Calculated properties

## NaPt2Se3 (P63mc)
AMSET without the carriers' screening of phonons (r2SCAN's bands fitted to HSE06's, with spin-orbit coupling) results
fraction of electron scattering due to polar phonons in the pure crystal at 900 K: 93 %
AMSET n-type PF_best/PF_worst at 900 K and the optimal doping for the best axis: 32.6
maximum n-type power factor along the best axis at 900 K (AMSET): 49.9 μW/(cm K²)
AMSET n-type conductivity at 900 K for n = 10¹⁹ cm⁻³: 30 S/cm
electron mobility at n = 10¹⁹ cm⁻³ and 900 K (AMSET): 18 cm²/(V s)

## monoclinic AgMg$_2$InSe$_4$ (Cm)
AMSET without the carriers' screening of phonons (r2SCAN's bands fitted to HSE06's, with spin-orbit coupling) results
fraction of electron scattering due to polar phonons in the pure crystal at 900 K: 95 %
AMSET n-type PF_best/PF_worst at 900 K and the optimal doping for the best axis: 1.9
maximum n-type power factor along the best axis at 900 K (AMSET): 5.1 μW/(cm K²)
AMSET n-type conductivity at 900 K for n = 10¹⁹ cm⁻³: 66 S/cm
electron mobility at n = 10¹⁹ cm⁻³ and 900 K (AMSET): 41 cm²/(V s)